compound; space group; method; shear modulus G [GPa]; Young's modulus (Y) [GPa]; Poisson's coefficient ν; density [g/cm3]; K [GPa]; universal anisotropy
monoclinic V3WMo; C2/m; r²SCAN; 45.8; 129; 0.41; 10.1; 231; 2.4